According to r²SCAN+rVV10, RbLiHfSe3 (Cmcm) has an occupation n_4p per Rb atom of 6.0, a Rb 4p-band center vs. VBM (occupied states) of -10.62 eV, an occupation n_5d per Hf atom of 2.6, an occupation n_4p per Se atom of 4.9 and a Se 4p-band center vs. VBM (occupied states) of -2.10 eV.
According to r²SCAN+rVV10, Mg2In4Bi3 (P-1) has an occupation n_5s per In atom of 1.4, a normalized first moment of the occupied In 5s projected density of states about EF of -4.84 eV, an occupation n_5p per In atom of 1.9, an occupation n_6s per Bi atom of 1.8, a normalized first moment of the occupied Bi 6s projected density of states about EF of -10.84 eV and an occupation n_6p per Bi atom of 3.6.
At the r²SCAN+rVV10 level, Cs2RhNp2Se6 (P-1) shows an occupation n_5p per Cs atom of 6.0, a normalized first moment of the occupied Cs 5p projected density of states about EF of -9.46 eV, an occupation n_4d per Rh atom of 7.9, a normalized first moment of the occupied Rh 4d projected density of states about EF of -2.72 eV, an occupation n_6d per Np atom of 2.1 and an occupation n_5f per Np atom of 4.1.
At the r2SCAN meta-GGA level, CaNi2Sb2 (I4/mmm) shows an occupation n_3d per Ni atom of 9.0, a normalized first moment of the occupied Ni 3d projected density of states about EF of -1.87 eV, an occupation n_5s per Sb atom of 1.7, a normalized first moment of the occupied Sb 5s projected density of states about EF of -10.28 eV, an occupation n_5p per Sb atom of 3.9 and a normalized first moment of the occupied Sb 5p projected density of states about EF of -3.87 eV.